Simulation summary

Calculations on HfVS3Te [P3m1] (-3% biaxial strain in the (0001) plane) with PBEsol+DMFT yield an electronic heat capacity coefficient γ of 24.318 mJ/(mol K²).

With PBEsol+DMFT, we obtain for TiCoGe [P-62m] an electronic heat capacity coefficient γ of 8.403 mJ/(mol K²).